DFT results

According to PBE, WC-type niobium(III) nitride (uniaxial strain ε = -1% along [112̄0]) has a D(E) averaged from about 0.2 eV below to about 0.2 eV above E_F of 0.113 states/eV per atom, an energy difference ΔE with respect to the unstrained lattice of 1.707 meV atom⁻¹ and a uniaxial stress (tension positive) of -5.098 GPa.

According to VASP (PBEsol), GaSe, doped with 10^17.3 cm⁻³ Cd and 10^19.5 cm⁻³ Te, grown at 900 °C with anion share 0.85 has a base-10 logarithm of the hole concentration per cm³ of 16.21, a log10(compensating charge concentration [cm^-3]) of 17.26, a log10 dopant solubility [cm^-3] of 18.68 and a solute supersaturation Δμ of -0.359 eV.

At the PBE level, defect chalcopyrite In₂HgTe₄ [I4̄, tetragonal] shows a ρ of 5.99 g/cm3, a formation energy ΔE_cp relative to the most competing phases of -22 meV atom⁻¹ and a cohesion energy of 2.37 eV per atom. In experiments on it, the density is 6.3 g/cm³ (defect chalcopyrite, structure assignment marked uncertain).

According to HSE06, NbPO₅ (niobyl phosphate) [P1, triclinic] has a calculated min. direct gap of 3.46 eV.

According to r2SCAN, NaLiTeO4 [P2/m] has a static dielectric constant of 8.5.

At the LDA level, the WGeSi (100) surface [I4mm, tetragonal] (d_slab = 11.4 Å) shows a D(E) averaged from about 0.2 eV below to about 0.2 eV above E_F of 0.523 states/eV per atom.

At the r2SCAN level, K2ReCl4F2 [I4/mmm] shows a ΔH_f of -1.95 eV per atom.

At the r2SCAN level, MoOsB4 [P-6m2] shows an inverse absorption coefficient α⁻¹ at 30.4 nm from time-dependent density functional theory of 17.5 nm, an inverse absorption coefficient α⁻¹ at 58.4 nm from time-dependent density functional theory of 5.7 nm, a reflectance at a wavelength of 30.4 nm from time-dependent density functional theory of 0.98 % and a reflectance at a wavelength of 58.4 nm from time-dependent density functional theory of 45.0 %.

At the PBEsol level, CdIr₄Y [F4̄3m, cubic] shows an ω_ln of 6.4 meV, a defect-free London length λ_L of 102 nm, an intrinsic coherence length ξ_0 of 6 nm, a superconducting gap variation over the Fermi surface of 36 % and a product λ⟨ω²⟩ of EPC constant and mean square phonon frequency of 170 meV².

At the r2SCAN level, Ba₂SiTe₄ [P2₁/m, monoclinic] shows a mean atomic volume of 38.2 Å^3/atom.

At the r2SCAN level, VLiH₃ [R3̄c, rhombohedral] shows a calculated min. direct gap of 2.30 eV.

According to PBE, from the Fermi surface, V₂Nb [Fd3̄m, cubic] has a directionally averaged Drude plasma energy of 3.14 eV.

According to r2SCAN, Rh2As [Pnma] has a ρ of 10.83 g/cm3, a formation energy ΔE_cp relative to the most competing phases of 109 meV atom⁻¹, a cohesion energy of 5.00 eV per atom and a DOS at E_F of 0.67 per eV per atom.

At the r2SCAN level, SnPd₂Mg [Fm3̄m, cubic] shows a ρ of 8.79 g/cm3, a formation energy ΔE_cp relative to the most competing phases of -22 meV atom⁻¹ and a DOS at E_F of 0.34 per eV per atom.

According to LDA against the same mixture, Mo3Ge4Si2 [Pnma] (compare: mixture) has an E(compound) − E(competing-phase mixture) in DFT-LDA of -2 meV atom⁻¹.

According to HSE06 with charge correction, and PBE+U band edges corrected to HSE06, carbon in Ga₃₂In₄N₃₆ has a trap energy measured from the top of the valence band of 0.8661 eV.